Computed values

Y2Rh3Ga intermetallic [R-3m] by r²SCAN → hyperbolic window width 0.00 eV, average interband ε₂ between 800 and 2500 nm 34